First-principles data

Formula, Method, Interband part of Im ε(ω) at a photon energy of 0.5 eV, Interband part of Im ε(ω) at a photon energy of 0.75 eV, Interband part of Im ε(ω) at a photon energy of 1 eV, Interband part of Im ε(ω) at a photon energy of 1.25 eV, Interband part of Im ε(ω) at a photon energy of 1.5 eV, Interband part of Im ε(ω) at a photon energy of 2 eV
AuBe5-type UNi5, r2SCAN, 92, 100, 60, 50, 42, 33